tetragonal CaLa2Te4 (I-42d) was studied in r²SCAN, where its cell volume equals 914.0 Å³ and its number of formula units Z equals 4. monoclinic CaGeBr4 (C2/m) was studied in rVV10, where its unit cell volume (Z = 2) equals 372.3 Å³. β-SnF2 (P212121) was studied in SevenNet-l3i5 (machine-learned potential), where its unit cell volume (12 atoms) equals 229.3 Å³. monoclinic NaNi2CoO6 (C2/m) was studied in r2SCAN+U, where its unit cell volume (20 atoms) equals 224.4 Å³.